Crystal; Space group; Functional; Result
Pa3As4; I-43d; DFT-PBEsol; total magnetic moment 0.00 μB/formula unit
Ti2ON2; P1; r2SCAN+rVV10; magnetic moment 0.00 μB per formula unit
monoclinic InNbO4; -; r2SCANh; magnetic moment per formula unit 0.00 μB
BaPoO3; Pnma; DFT (r2SCAN); magnetic moment 0.00 μB/formula unit